SCAN+rVV10 predicts that the Lu-In compound LuIn2 (space group P6/mmm) has a volume of the unit cell (3 atoms) of 70.24 Å³ and a volume per atom of 23.41 Å³.
CHGNet 0.3.0 (machine-learned potential) gives wurtzite ZnS a volume of the unit cell of 81.13 Å³ and a number of formula units Z of 2.
PET-MAD-S 1.6 (machine-learned potential) gives Al4AsSb3 (space group P3m1) a volume of the unit cell of 222.9 Å³ and a number of atoms in the cell of 8.
SOGGA11 gives the Fe-Ni compound Fe7Ni2 (space group P-3m1) a volume of the unit cell (Z = 1) of 111.6 Å³ and a volume per atom of 12.40 Å³.
PBEsol predicts that SnPb2GeSi8 (space group Cm) has a volume of the unit cell (24 atoms) of 576.9 Å³ and a volume per atom of 24.04 Å³.
PBEsol predicts that MnP-type NiGe has a volume of the unit cell of 104.7 Å³, a number of atoms in the cell of 8 and a volume per atom of 13.09 Å³.
PBEsol gives the Nb-V-Au compound NbV2Au9 (space group P-3m1) a volume of the unit cell of 203.2 Å³ and a number of atoms in the cell of 12.
r2SCAN+U gives Mn2GeO6 (space group P42/mnm) a volume of the unit cell of 167.2 Å³ and a number of formula units Z of 2.